r2SCAN predicts that the (100) face of tetragonal SrNiSn3 (I4mm) (SrNiSn3 termination above SrNiSn3) has an average surface stress (f_xx + f_yy)/2 (positive in tension) of 1.6 N/m.
r2SCAN gives the (010) surface of Ba4ErRu3O12 (Cm) (ending in half a plane of O over half a plane of O and Ba4ErRu3O4) (remark: 4f levels left out) an average surface stress (f_xx + f_yy)/2 (positive in tension) of -0.3 N/m.
r2SCAN gives the (010) surface of NaTi5Se8 (C2/m) (ending in NaTi5Se8 over NaTi5Se8) an average surface stress (f_xx + f_yy)/2 (positive in tension) of -0.1 N/m.